Computed values

* C12H12Br2CdN2O2 in P-1: r2SCAN+rVV10 principal component of the electric field gradient at the nitrogen site -4.95 ×10²¹ V/m², N quadrupolar asymmetry parameter ηQ 0.85, absolute value of the nuclear quadrupole coupling constant of nitrogen 2.44 MHz, highest N NQR frequency 2.35 MHz, principal component of the electric field gradient at the cadmium site -3.06 ×10²¹ V/m², Cd quadrupolar asymmetry parameter ηQ 0.50
* KNi3AlSi3O10(OH)2 in P1: r2SCAN+U principal component of the electric field gradient at the potassium site 0.95 ×10²¹ V/m², K quadrupolar asymmetry parameter ηQ 0.05, absolute value of the nuclear quadrupole coupling constant of potassium 1.38 MHz, highest K NQR frequency 0.693 MHz, principal component of the electric field gradient at the aluminum site -0.43 ×10²¹ V/m², Al quadrupolar asymmetry parameter ηQ 0.03
* YCo2Al3 in Imma: r2SCAN meta-GGA principal component of the electric field gradient at the yttrium site 9.79 ×10²¹ V/m², Y quadrupolar asymmetry parameter ηQ 0.21, principal component of the electric field gradient at the cobalt site -6.21 ×10²¹ V/m², Co quadrupolar asymmetry parameter ηQ 0.41, absolute value of the nuclear quadrupole coupling constant of cobalt 63.0 MHz, highest Co NQR frequency 13.3 MHz
* Ba2PdSn2 in C2/m: r2SCAN meta-GGA principal component of the electric field gradient at the palladium site -10.1 ×10²¹ V/m², Pd quadrupolar asymmetry parameter ηQ 0.94, absolute value of the nuclear quadrupole coupling constant of palladium 161 MHz, highest Pd NQR frequency 43.1 MHz
* YZr2Cu in Immm: r2SCAN meta-GGA principal component of the electric field gradient at the yttrium site 7.92 ×10²¹ V/m², Y quadrupolar asymmetry parameter ηQ 0.60, principal component of the electric field gradient at the zirconium site 7.40 ×10²¹ V/m², Zr quadrupolar asymmetry parameter ηQ 0.30, absolute value of the nuclear quadrupole coupling constant of zirconium 31.5 MHz, highest Zr NQR frequency 9.29 MHz
* Y8P3NS3 in R-3m: r2SCAN meta-GGA principal component of the electric field gradient at the sulfur site -1.23 ×10²¹ V/m², S quadrupolar asymmetry parameter ηQ 0.40, absolute value of the nuclear quadrupole coupling constant of sulfur 2.06 MHz, highest S NQR frequency 1.06 MHz
* SrInBi in P3m1: r2SCAN+rVV10 principal component of the electric field gradient at the strontium site 2.50 ×10²¹ V/m², Sr quadrupolar asymmetry parameter ηQ 0.00, absolute value of the nuclear quadrupole coupling constant of strontium 18.4 MHz, highest Sr NQR frequency 3.07 MHz, principal component of the electric field gradient at the indium site -6.76 ×10²¹ V/m², In quadrupolar asymmetry parameter ηQ 0.00
* Y2AgGe2 in C2/m: r2SCAN meta-GGA principal component of the electric field gradient at the silver site -3.20 ×10²¹ V/m², Ag quadrupolar asymmetry parameter ηQ 0.67
* BaZnGa in Imm2: r2SCAN meta-GGA principal component of the electric field gradient at the zinc site 8.38 ×10²¹ V/m², Zn quadrupolar asymmetry parameter ηQ 0.29, absolute value of the nuclear quadrupole coupling constant of zinc 24.7 MHz, highest Zn NQR frequency 7.30 MHz, principal component of the electric field gradient at the gallium site 2.14 ×10²¹ V/m², Ga quadrupolar asymmetry parameter ηQ 0.37
* Ba2RhN2 in I4/mmm: r2SCAN meta-GGA principal component of the electric field gradient at the barium site 7.56 ×10²¹ V/m², Ba quadrupolar asymmetry parameter ηQ 0.02, absolute value of the nuclear quadrupole coupling constant of barium 43.2 MHz, highest Ba NQR frequency 21.6 MHz, principal component of the electric field gradient at the rhodium site -20.0 ×10²¹ V/m², Rh quadrupolar asymmetry parameter ηQ 0.24
* CoZn6 in Cmmm: r2SCAN meta-GGA principal component of the electric field gradient at the cobalt site 3.04 ×10²¹ V/m², Co quadrupolar asymmetry parameter ηQ 0.93, absolute value of the nuclear quadrupole coupling constant of cobalt 30.9 MHz, highest Co NQR frequency 6.00 MHz
* Ni2SnTe2 in P63/mmc: r2SCAN+rVV10 principal component of the electric field gradient at the tellurium site -3.92 ×10²¹ V/m², Te quadrupolar asymmetry parameter ηQ 0.00
* AgZr2(PO4)3 in R-3c: r2SCAN meta-GGA principal component of the electric field gradient at the silver site -3.57 ×10²¹ V/m², Ag quadrupolar asymmetry parameter ηQ 0.00, principal component of the electric field gradient at the zirconium site -0.72 ×10²¹ V/m², Zr quadrupolar asymmetry parameter ηQ 0.00, absolute value of the nuclear quadrupole coupling constant of zirconium 3.05 MHz, highest Zr NQR frequency 0.916 MHz
* Ta5VRu6 in Immm: r2SCAN meta-GGA principal component of the electric field gradient at the vanadium site -0.71 ×10²¹ V/m², V quadrupolar asymmetry parameter ηQ 0.64, absolute value of the nuclear quadrupole coupling constant of vanadium 0.891 MHz, highest V NQR frequency 0.183 MHz
* MnPS3 in C2/m: r2SCAN+rVV10 principal component of the electric field gradient at the manganese site -1.25 ×10²¹ V/m², Mn quadrupolar asymmetry parameter ηQ 0.08, absolute value of the nuclear quadrupole coupling constant of manganese 9.98 MHz, highest Mn NQR frequency 2.99 MHz, principal component of the electric field gradient at the phosphorus site -1.00 ×10²¹ V/m², P quadrupolar asymmetry parameter ηQ 0.10
* Y6AgIn3 in P21/m: r2SCAN meta-GGA principal component of the electric field gradient at the silver site -4.92 ×10²¹ V/m², Ag quadrupolar asymmetry parameter ηQ 0.67
* ScRh4CuIn2 in P4/mmm: r2SCAN meta-GGA principal component of the electric field gradient at the scandium site -0.16 ×10²¹ V/m², Sc quadrupolar asymmetry parameter ηQ 0.00, absolute value of the nuclear quadrupole coupling constant of scandium 0.845 MHz, highest Sc NQR frequency 0.181 MHz, principal component of the electric field gradient at the rhodium site -2.19 ×10²¹ V/m², Rh quadrupolar asymmetry parameter ηQ 0.42
* MgAgZn2 in P4mm: r2SCAN meta-GGA principal component of the electric field gradient at the magnesium site 0.00 ×10²¹ V/m², principal component of the electric field gradient at the silver site -0.10 ×10²¹ V/m²
* Sr2Pt4Bi3Sb in P-4m2: r2SCAN+rVV10 principal component of the electric field gradient at the strontium site -0.40 ×10²¹ V/m², Sr quadrupolar asymmetry parameter ηQ 0.49, absolute value of the nuclear quadrupole coupling constant of strontium 2.96 MHz, highest Sr NQR frequency 0.483 MHz, principal component of the electric field gradient at the antimony site -9.99 ×10²¹ V/m², Sb quadrupolar asymmetry parameter ηQ 0.00
* Li4TaNb3O12 in R3: r2SCAN meta-GGA principal component of the electric field gradient at the tantalum site 8.50 ×10²¹ V/m², Ta quadrupolar asymmetry parameter ηQ 0.00, absolute value of the nuclear quadrupole coupling constant of tantalum 652 MHz, highest Ta NQR frequency 140 MHz
* SrAg2SnSe2S2 in C2: r2SCAN+rVV10 principal component of the electric field gradient at the silver site -12.6 ×10²¹ V/m², Ag quadrupolar asymmetry parameter ηQ 0.81, principal component of the electric field gradient at the strontium site -1.95 ×10²¹ V/m², Sr quadrupolar asymmetry parameter ηQ 0.22, absolute value of the nuclear quadrupole coupling constant of strontium 14.4 MHz, highest Sr NQR frequency 2.39 MHz
* CsPaO3 in Pm-3m: r2SCAN meta-GGA principal component of the electric field gradient at the cesium site 0.00 ×10²¹ V/m², principal component of the electric field gradient at the protactinium site 0.00 ×10²¹ V/m², principal component of the electric field gradient at the oxygen site 1.14 ×10²¹ V/m², O quadrupolar asymmetry parameter ηQ 0.00, absolute value of the nuclear quadrupole coupling constant of oxygen 0.705 MHz, highest O NQR frequency 0.211 MHz
* Ti6IrTe2 in P-62m: r2SCAN meta-GGA principal component of the electric field gradient at the tellurium site -4.05 ×10²¹ V/m², Te quadrupolar asymmetry parameter ηQ 0.00
* Y6Al3O in Cmc21: r2SCAN meta-GGA principal component of the electric field gradient at the oxygen site -1.01 ×10²¹ V/m², O quadrupolar asymmetry parameter ηQ 0.39, absolute value of the nuclear quadrupole coupling constant of oxygen 0.626 MHz, highest O NQR frequency 0.183 MHz
* Rb2NaRh3F12 in R-3m: r2SCAN meta-GGA principal component of the electric field gradient at the rubidium site -0.23 ×10²¹ V/m², Rb quadrupolar asymmetry parameter ηQ 0.00, absolute value of the nuclear quadrupole coupling constant of rubidium 0.753 MHz, highest Rb NQR frequency 0.376 MHz, principal component of the electric field gradient at the sodium site 0.73 ×10²¹ V/m², Na quadrupolar asymmetry parameter ηQ 0.00
* TaRh2Zn in I4/mmm: r2SCAN meta-GGA principal component of the electric field gradient at the zinc site 0.23 ×10²¹ V/m², Zn quadrupolar asymmetry parameter ηQ 0.00, absolute value of the nuclear quadrupole coupling constant of zinc 0.671 MHz, highest Zn NQR frequency 0.201 MHz
* Zr2NiPdAg2In2 in P-4m2: r2SCAN meta-GGA principal component of the electric field gradient at the indium site 1.04 ×10²¹ V/m², In quadrupolar asymmetry parameter ηQ 0.19, absolute value of the nuclear quadrupole coupling constant of indium 19.5 MHz, highest In NQR frequency 3.23 MHz
* NbWB in Cmcm: r2SCAN meta-GGA principal component of the electric field gradient at the niobium site 2.19 ×10²¹ V/m², Nb quadrupolar asymmetry parameter ηQ 0.11, absolute value of the nuclear quadrupole coupling constant of niobium 16.9 MHz, highest Nb NQR frequency 2.82 MHz, principal component of the electric field gradient at the tungsten site 4.24 ×10²¹ V/m², W quadrupolar asymmetry parameter ηQ 0.18
* K3Ca2NpO6 in C2/m: r2SCAN+U principal component of the electric field gradient at the calcium site 2.98 ×10²¹ V/m², Ca quadrupolar asymmetry parameter ηQ 0.11, absolute value of the nuclear quadrupole coupling constant of calcium 2.94 MHz, highest Ca NQR frequency 0.629 MHz
* Na3ThPu2Se6 in C2/m: r2SCAN+rVV10 principal component of the electric field gradient at the thorium site 6.01 ×10²¹ V/m², Th quadrupolar asymmetry parameter ηQ 0.06, absolute value of the nuclear quadrupole coupling constant of thorium 452 MHz, highest Th NQR frequency 136 MHz
* Ca3Pt8Ge in R3m: r2SCAN meta-GGA principal component of the electric field gradient at the germanium site -9.63 ×10²¹ V/m², Ge quadrupolar asymmetry parameter ηQ 0.00, absolute value of the nuclear quadrupole coupling constant of germanium 45.7 MHz, highest Ge NQR frequency 7.61 MHz
* BeInAlS4 in I-4: r2SCAN meta-GGA principal component of the electric field gradient at the beryllium site -0.016 ×10²¹ V/m², Be quadrupolar asymmetry parameter ηQ 0.00, absolute value of the nuclear quadrupole coupling constant of beryllium 0.020 MHz, highest Be NQR frequency 0.010 MHz, principal component of the electric field gradient at the indium site 3.76 ×10²¹ V/m², In quadrupolar asymmetry parameter ηQ 0.00